Calculated properties

Ca2PtIrO6 (space group C2/m) was studied in r²SCAN, where its TCW equals -66 K.
Within r2SCAN+U, CaEuAuBi (space group F-43m) is found to have a TCW of -4.8 K.
Within r²SCAN, Ca9Fe2N8 (space group C2/m) (remark: With all its spins parallel, the crystal lies 60 meV per spin above this order in r2SCAN, which is far more than in the model. So its spins don't follow the model, and none of these values can be relied on) is found to have a TCW of -65 K.
Within r²SCAN, Sc2Ti2Sb2N (space group I4/mmm) is found to have a TCW of -164 K.
Sc6RhO12 (space group R-3) was studied in r²SCAN, where its TCW equals 16 K.
NbCo2Ir (space group P4/mmm) was studied in r²SCAN, where its TCW equals 285 K.
NH4NiPO4·H2O (space group Pmn2_1) was studied in r2SCAN+U+rVV10, where its TCW equals -19 K.
Ba2CoF6 (space group Cmce) was studied in r2SCAN+U, where its TCW equals -0.25 K.
Within r2SCAN+U, Na4NiTeO6 (space group P-1) is found to have a TCW of 20 K.
Within r2SCAN+U+rVV10, Mg2MnBr6 (space group P-31m) is found to have a TCW of -3.0 K.
layered perovskite Sr2RuO4 was studied in r²SCAN, where its TCW equals 319 K.
Within r2SCAN+U+rVV10, C6H12CaMnO12 (space group C2/c) is found to have a TCW of -0.38 K.
ZrCoIrZn (space group F-43m) was studied in r²SCAN, where its TCW equals -210 K.
Within r²SCAN, VCrGeC (space group P-3m1) (remark: With all its spins parallel, the crystal lies 72 meV per spin above this order in r2SCAN, which is far more than in the model. So its spins don't follow the model, and none of these values can be relied on) is found to have a TCW of 575 K.
Within r2SCAN+U, Na2BaFeV2O8 (space group C2/m) is found to have a TCW of 4.5 K.
Within r2SCAN+U+rVV10, TlCdFeCl5 (space group C2/c) is found to have a TCW of -2.1 K.